Simulation summary

r²SCAN+D4 run on Se2Te [C2] finished: cell volume = 176.0 Å³, number of atoms in the cell = 6
r²SCAN+rVV10 run on MgHg₃Zn₂O₆ [P3m1] finished: unit cell volume = 169.4 Å³, number of atoms in the cell = 12
r2SCAN run on CaUSbO₂ [I4mm] finished: volume of the unit cell (10 atoms) = 197.8 Å³
r2SCAN run on TiTaNb₂Co₈ [R3m] finished: unit-cell volume (hexagonal axes, Z = 3) = 440.6 Å³, volume per atom = 12.24 Å³